First-principles data

At the DFT-r2SCAN level, the (110) surface of IrCu8 (I4/mmm) (10.8 Å film) shows a nearest-neighbor distance averaged over all atoms of 2.501 angstrom, a vertical distance between the film's topmost and bottommost nuclei of 8.945 angstrom and a min. internuclear distance of 2.480 angstrom.

According to DFT-r2SCAN, NbO (Pm-3m) (+1% uniaxial strain along [111], other dimensions held) has a nearest-neighbor distance averaged over all atoms of 2.116 angstrom, a minimum first-shell distance around O of 2.116 angstrom and a longest O bond length in the first coordination shell of 2.116 angstrom.

At the DFT-r2SCAN level, BaCaZnTe3 (Cmcm) (+2.25% shear strain between [001] and [100]) shows a nearest-neighbor distance averaged over all atoms of 2.891 angstrom, a minimum first-shell distance around Zn of 2.639 angstrom and a longest Zn bond length in the first coordination shell of 2.772 angstrom.

According to DFT-r2SCAN, Ta3CP (Cmcm) (on the lattice of V3CP) has a nearest-neighbor distance averaged over all atoms of 2.098 angstrom and an average distance from the Ta site to its 2 nearest neighbors of 2.061 angstrom.

According to DFT-r2SCAN, KLiAuAs (R3m) (on the lattice of KLiTlAs) has a nearest-neighbor distance averaged over all atoms of 2.762 angstrom and an average distance from the Au site to its 6 nearest neighbors of 2.590 angstrom.

According to DFT-HSE06, In2S3 (R-3c) (+3.6% shear strain between [11-20] and [1-100]) has a nearest-neighbor distance averaged over all atoms of 2.546 angstrom, a minimum first-shell distance around S of 2.536 angstrom and a longest S bond length in the first coordination shell of 2.745 angstrom.